First-principles data

With r²SCAN, we obtain for the (101) surface of NaBC4O8 in Cmcm (ending in 2 O over 2 O and 2 C, from the bulk band edges) a surface electron affinity of 4.09 eV.
With HSE06, we obtain for U3Co3Sb4 in I-43d a calculated gap of one spin of 1.07 eV.